Calculated properties

crystal	symmetry	case	functional	remark	result
Fm-3m Cu(100) on I4/mmm Ca4Bi2O(001)	-	-	r2SCAN+rVV10 with HSE06 band edges	this method failed a lab check: a barrier's change between two metals on one substrate	Schottky barrier to the conduction band 0.431 eV; Schottky barrier to the valence band 0.492 eV
SrSi7P10	P1	(0 0 1) surface plane	DFT-r2SCAN	-	specific surface energy 0.73 J/m2
lithium thioantimonate(III)	Pna2_1	-	DFT-r2SCAN	-	αe 1.73; electron polaron binding energy 70 meV; αh 2.76; E_bind of the hole polaron 111 meV
WSeS on PtSeTe	-	-	HSE06 with r2SCAN's spin-orbit shift	-	theoretical band gap of PtSeTe 1.13 eV; theoretical band gap of WSeS 1.90 eV
gallium monoselenide	C2/m	Br_{Se}, Wyckoff 4i, x = 0.04, y = 0, z = 0.33, growth conditions giving the defect its lowest formation energy	r2SCAN+rVV10 with HSE06 band edges	-	energy of formation for net charge +1 with the electron chemical potential at the VBM -0.35 eV; energy of formation for net charge 0 with the electron chemical potential at the VBM 1.54 eV; energy of formation for net charge -1 with the electron chemical potential at the VBM 2.79 eV; energy of formation for net charge -2 with the electron chemical potential at the VBM 5.31 eV; energy of formation for net charge -3 with the electron chemical potential at the VBM 7.57 eV
LuAg6O8Cl	Fm-3m	-	DFT-r2SCAN	-	volume-normalized absorption cross section of a small nanosphere in water (400–700 nm) 18 μm²/μm³; volume-normalized absorption cross section of a small nanosphere in water (700–1350 nm) 12 μm²/μm³
film of Ir(100) (Fm-3m) on InP(100) (F-43m)	-	-	r2SCAN+rVV10	-	shortest interatomic distance across the interface 2.34 Å; interface dipole Δ -0.31 eV
CaMo2O(PO4)2	Pnma	-	r2SCAN+U	-	Pugh's ratio B/G 2.04; longitudinal sound velocity 6.32 km s⁻¹; S-wave velocity VS 3.44 km s⁻¹; vm 3.83 km s⁻¹; Debye temperature (ΘD) 488 K; minimum lattice contribution to the thermal conductivity 1.3 W/m·K
ZnSi2P3	Imm2	-	DFT-r2SCAN	-	R at λ = 450 nm 31 %; R at λ = 550 nm 29 %; R at λ = 633 nm 29 %; R at λ = 650 nm 32 %
Pd(001) on a BeO(10−10) (wurtzite type) substrate	-	-	r2SCAN+rVV10 with HSE06 band edges	-	Schottky barrier to the conduction band 5.72 eV
Sc7N	P2_1	-	DFT-r2SCAN	-	crystallographic density Dx 3.15 g/cc; signed distance to the hull of all other phases (positive above) 52 meV atom⁻¹; cohesive energy 4.62 eV/atom; N(EF) 0.58 per eV per atom
LaYInCd	F-43m	-	DFT (LDA)	-	average volume per atom 26.4 A^3/atom